Crystal; Space group; Functional; Remark; Result
Ca2SF2; P-3m1; r2SCAN; -; "conventional cell volume 86.75 Å³; number of formula units Z 1"
Ca2Ni4AgSb3; P-4m2; r2SCAN; -; conventional cell volume (Z = 1) 190.6 Å³
CdCsP2Sb; C2/m; PBEsol; -; "conventional cell volume (20 atoms) 589.9 Å³; volume per atom 29.49 Å³"
Eu2O7Si2Zn; P-42_1m; r2SCAN; -; "conventional cell volume (Z = 2) 329.0 Å³; volume per atom 13.71 Å³"
AgCuNiPd; Cm; SevenNet-l3i5 (machine-learned potential); -; "conventional cell volume 113.4 Å³; number of formula units Z 2"
Mo2SSe2Te; P3m1; r²SCAN+rVV10; -; "conventional cell volume 124.8 Å³; number of formula units Z 1"
CdCr2O6Si; P-3m1; PBEsol; -; conventional cell volume (Z = 1) 114.3 Å³
BaSrHf2O6; P4/mmm; PBEsol; -; conventional cell volume (10 atoms) 141.2 Å³
Fe4Co5; I4/mmm; HSE12s; -; "conventional cell volume 220.2 Å³; number of formula units Z 2; volume per atom 12.23 Å³"
Ca4InSnN2; Amm2; r2SCAN; -; "conventional cell volume 347.7 Å³; number of formula units Z 2"
CrHf2Mn3; R-3m; r2SCAN; doubtful; "conventional cell volume (hexagonal axes, Z = 3) 279.4 Å³; volume per atom 15.52 Å³"
CrO7P2; C2/c; r²SCAN+U; -; "conventional cell volume 912.8 Å³; number of formula units Z 8"
AgHf2W; P4/mmm; rev-vdW-DF2; -; "conventional cell volume 75.32 Å³; number of formula units Z 1"
cesium iodate; Pmn2_1; MACE-MPA-0 (machine-learned potential); -; "conventional cell volume 221.2 Å³; number of formula units Z 2"
N2Si3Ti6; C2/m; r2SCAN; -; conventional cell volume (Z = 2) 303.7 Å³
Ag2PdPt5; Immm; PET-OMat-S (machine-learned potential); -; conventional cell volume (16 atoms) 254.7 Å³